Computed values

PET-OMat-S (machine-learned potential) gives Ti3Zn (P63/mmc, No. 194) a unit cell volume of 130.8 Å³ and a number of formula units Z of 2.

DFT-PBE gives Ta3Ag (Pm-3m, No. 221) a unit cell volume (4 atoms) of 71.96 Å³.

DFT-r2SCAN predicts that LaBeAlSi2 (P3m1, No. 156) has a unit cell volume of 102.8 Å³, a number of formula units Z of 1 and a volume per atom of 20.55 Å³.

DFT-r2SCAN gives Ti2VFe4Al (P4/mmm) a unit cell volume (8 atoms) of 96.16 Å³ and a volume per atom of 12.02 Å³.